At the r²SCAN level, ordered Zr$_{0.5}$Ti$_{0.5}$In [P4/mmm] shows a number of 5p electrons per indium atom in filled states of 2.4 and an E$_{F}$-referenced center of mass of the occupied In 5p partial DOS of -3.10 eV.
At the WC level, a Ca$_{2}$ZnNAs(010) slab [P2$_{1}$/m] (slab thickness = 7.6 Å) shows a surface electron affinity χ of 2.21 eV.
At the r2SCAN+rVV10 level, Ba2AsN2 [C2/m] shows a hole effective mass m$_{h}$* at 10° from [001] of 1.1 m₀, a m* of holes at 10° from the normal to (100) of 1.9 m₀ and a hole effective mass along [010] of 2.1 m₀.
According to r²SCAN, Tm$_{2}$Cu$_{2}$In [P4/mbm] has an In quadrupolar coupling magnitude of 185 MHz and a highest zero-field quadrupole resonance frequency of the In nuclei of 30.9 MHz.
According to PBEsol+SOC, an Ag$_\text{Si}$ center in Mg$_{2}$SiO$_{4}$ [P$\bar{3}$m1] (sublattice concentration 1/4) has a net μ$_{spin}$ per cell of 0.998 μB, a maximum spin magnetic moment on a single atom of 0.542 μB and a highest atom-resolved orbital moment m$_{L}$ in absolute value of 0.021 μB.
At the r2SCAN+rVV10 with HSE06 band edges level, a film of TiS$_{3}$ (001) on CaSe (100) shows an E$_{v}$(TiS$_{3}$) - E$_{v}$(CaSe) of -0.65 eV and an E$_{c}$(TiS$_{3}$) - E$_{c}$(CaSe) of -2.41 eV.
At the r2SCAN+rVV10 level, Ca$_{2}$IrGa [R3m] (remark: metallic, and in good metals electrons carry most of the heat) shows a Pugh's ratio B/G of 3.15, a speed of longitudinal sound waves of 3.11 km s⁻¹, a transverse sound velocity of 1.47 km s⁻¹, a mean acoustic wave velocity of 1.65 km s⁻¹, a Debye temperature of 162 K and a minimum phonon thermal conductivity of 0.36 W/mK.
According to r2SCAN+U and HSE06, CaZnNiF$_{6}$ [P4$_{2}$nm] has a static dielectric constant of 6.5.